## FeIn<sub>4</sub> intermetallic (Im-3m)
DFT (r2SCAN) results
conventional cell volume (10 atoms): 236.0 Å³

## cesium tribromide (CsBr<sub>3</sub>) (Pnma)
hybrid DFT (HSE06) results
conventional cell volume (Z = 4): 682.0 Å³
volume per atom: 42.62 Å³

## La<sub>2</sub>ZnAl<sub>3</sub> intermetallic (P6<sub>3</sub>/mmc)
DFT (r2SCAN) results
conventional cell volume (Z = 2): 264.2 Å³
volume per atom: 22.02 Å³

## titanium niobium carbide (Ti<sub>3</sub>Nb<sub>2</sub>C<sub>4</sub>) (C2/m)
DFT (r2SCAN) results
conventional cell volume (18 atoms): 209.7 Å³

## lead zirconium tin oxide (Pb<sub>2</sub>ZrSnO<sub>6</sub>) (R3m)
DFT (PBEsol) results
conventional cell volume (hexagonal axes, Z = 3): 424.6 Å³
volume per atom: 14.15 Å³

## Sc<sub>2</sub>TeSe<sub>2</sub> (Immm)
r²SCAN+rVV10 results
conventional cell volume (10 atoms): 265.5 Å³

## FeGeIrO6 (P-31c)
r²SCAN+U results
conventional cell volume (18 atoms): 183.8 Å³

## cesium tantalum vanadium sulfide (Cs<sub>2</sub>TaVS<sub>6</sub>) (Fm-3m)
RPBE results
conventional cell volume: 950.3 Å³
number of formula units Z: 4

## La2Rh4Ge3Bi (P-4m2)
DFT (r2SCAN) results
conventional cell volume: 197.7 Å³
number of atoms in the cell: 10

## clausthalite (lead selenide)
DFT (PBE) results
conventional cell volume (8 atoms): 239.3 Å³

## SrCaCu intermetallic (Cmcm)
DFT (r2SCAN) results
conventional cell volume (Z = 4): 406.8 Å³

## cesium niobium selenide (CsNb<sub>9</sub>Se<sub>18</sub>) (P-3m1)
DFT (r2SCAN) results
conventional cell volume: 952.6 Å³
number of atoms in the cell: 28

## Zr<sub>4</sub>Fe<sub>3</sub>Ru intermetallic (P4/mmm)
DFT (r2SCAN) results
conventional cell volume (8 atoms): 131.8 Å³

## molybdenum tungsten carbide (MoWC<sub>2</sub>) (P-6m2)
BLYP results
conventional cell volume: 87.23 Å³
number of formula units Z: 2

## rubidium mercury antimonide (RbHgSb) (P6<sub>3</sub>/mmc)
r²SCAN+rVV10 results
conventional cell volume (Z = 2): 216.4 Å³

## T′-neodymium cuprate (I4/mmm)
r²SCAN0 results
conventional cell volume (14 atoms): 189.0 Å³

## CsCl-type GdAg (Pm-3m)
DFT (r2SCAN) results
conventional cell volume: 48.96 Å³
number of formula units Z: 1

## SbSeCl (C2/m)
r²SCAN+D3(BJ)-ATM results
conventional cell volume (12 atoms): 333.2 Å³
volume per atom: 27.77 Å³

## TaTi<sub>2</sub>Si<sub>3</sub>C<sub>6</sub> (P3m1)
DFT (r2SCAN) results
conventional cell volume (Z = 1): 143.3 Å³

## PbLa3TbSi3O13 (P63)
DFT (r2SCAN) results
conventional cell volume (42 atoms): 580.4 Å³
volume per atom: 13.82 Å³

## Cs10AgCu4Nb4SbTe20 (C2)
DFT (r2SCAN) results
conventional cell volume (80 atoms): 3292 Å³
volume per atom: 41.15 Å³

## copper indium oxide (CuInO<sub>2</sub>) (P4mm)
DFT (LDA) results
conventional cell volume: 46.01 Å³
number of atoms in the cell: 4

## potassium molybdenum fluoride (K<sub>3</sub>MoF<sub>7</sub>) (Cm)
r²SCAN+U results
conventional cell volume (22 atoms): 380.8 Å³

## rock-salt YAs (Fm-3m)
DFT (r2SCAN) results
conventional cell volume (8 atoms): 197.6 Å³

## BaGa<sub>2</sub>(P<sub>2</sub>O<sub>7</sub>)<sub>2</sub> (P-1)
DFT (r2SCAN) results
conventional cell volume: 274.3 Å³
number of formula units Z: 1

## Heusler Co<sub>2</sub>MnGe
DFT (PBEsol) results
conventional cell volume: 180.6 Å³
number of formula units Z: 4

## cobalt distannide (CoSn<sub>2</sub>) (I4/mcm)
r²SCAN+rVV10 results
conventional cell volume (12 atoms): 213.4 Å³

## UNI (P4/nmm)
LDA+U results
conventional cell volume: 141.7 Å³
number of formula units Z: 2

## indium monotelluride (InTe) (Pnnm)
DFT (LDA) results
conventional cell volume: 111.9 Å³
number of formula units Z: 2

## zirconium platinum germanide (ZrPtGe) (F-43m)
PET-OMAD-S (machine-learned potential) results
conventional cell volume: 230.7 Å³
number of atoms in the cell: 12
volume per atom: 19.22 Å³

## Sr2HfTe4 (Pbam)
hybrid DFT (HSE06) results
conventional cell volume: 490.1 Å³
number of formula units Z: 2

## half-Heusler TiPtGe (F-43m)
SCAN+rVV10 results
conventional cell volume (Z = 4): 204.8 Å³